Computed values

Formula & Space group & Functional & Result \\
\hline
NbNiGe & I4/mmm & MACE-MPA-0 (machine-learned potential) & unit-cell volume 173.3 Å³; number of atoms in the cell 12 \\
PbZnSSe & P$\bar{6}$m2 & rev-vdW-DF2 & unit cell volume 234.9 Å³; number of formula units Z 2 \\
MoFeO₄ & I4₁md & r2SCAN+U & unit-cell volume (24 atoms) 262.3 Å³ \\
AuVO$_3$ & Cm & optB88-vdW & unit cell volume (10 atoms) 158.8 Å³ \\
Pb$_3$CdSSe$_3$ & R3m & DFT (PBEsol) & volume of the unit cell (hexagonal axes, 24 atoms) 626.8 Å³ \\
beta-CuCNS & P6$_3$mc & DFT (PBEsol) & volume of the conventional unit cell 133.2 Å³; number of formula units Z 2; volume per atom 16.65 Å³ \\
B₂Co₂Nd & I4/mmm & DFT (r2SCAN) & volume of the conventional unit cell 126.4 Å³; number of formula units Z 2 \\
Sn$_4$TiS$_4$Se$_6$ & P3m1 & r2SCAN+D3(BJ) & conventional cell volume (15 atoms) 362.9 Å³ \\
Al$_2$WO$_6$ & P$\bar{3}$1m & DFT (r2SCAN) & volume of the conventional unit cell 83.61 Å³; number of atoms in the cell 9 \\
cubic Rb$_2$S & - & DFT (PBE) & volume of the unit cell 483.8 Å³; number of formula units Z 4 \\
CaSbN & P21/m & PET-OMAD-S (machine-learned potential) & unit cell volume 120.7 Å³; number of atoms in the cell 6 \\
NbPt$_5$Al$_4$ & Pmmm & DFT (r2SCAN) & unit-cell volume (10 atoms) 148.0 Å³ \\
CaHgPdF$_6$ & R$\bar{3}$ & DFT (r2SCAN) & volume of the unit cell (hexagonal axes, 54 atoms) 874.3 Å³ \\
HfCu$_4$Cd & F$\bar{4}$3m & DFT (PBEsol) & cell volume V (Z = 4) 333.0 Å³ \\
Nb$_3$W & Fm$\bar{3}$m & hybrid DFT (HSE06) & conventional cell volume 274.6 Å³; number of formula units Z 4 \\
Co$_2$IrNi$_2$Al$_5$ & Amm2 & PET-OMat-S (machine-learned potential) & unit cell volume (20 atoms) 245.9 Å³ \\
Pd$_3$AgCu$_2$ & P4/mmm & DFT (r2SCAN) & volume of the unit cell (Z = 1) 85.17 Å³; volume per atom 14.20 Å³ \\
CuInCl$_4$ & C2/m & DFT (LDA) & unit cell volume 254.5 Å³; number of atoms in the cell 12 \\
NbRuB$_3$ & Cmcm & DFT (r2SCAN) & unit cell volume 188.2 Å³; number of atoms in the cell 20; volume per atom 9.410 Å³ \\
CsSe$_2$O$_6$ & Fd$\bar{3}$m & r2SCAN+D4 & unit cell volume 934.8 Å³; number of atoms in the cell 72; volume per atom 12.98 Å³ \\
SrSc$_2$FeO$_6$ & R$\bar{3}$ & DFT (PBEsol) & cell volume V (hexagonal axes) 369.8 Å³; number of formula units Z 3; volume per atom 12.33 Å³ \\
Cu3AsS4 & P-43m & DFT (r2SCAN) & conventional cell volume (Z = 1) 145.8 Å³; volume per atom 18.22 Å³ \\
GeS$_2$ & Cmcm & DFT (r2SCAN) & volume of the unit cell (Z = 8) 486.0 Å³ \\
Sr$_2$SH$_2$ & P$\bar{3}$m1 & hybrid DFT (HSE06) & volume of the unit cell (5 atoms) 105.7 Å³ \\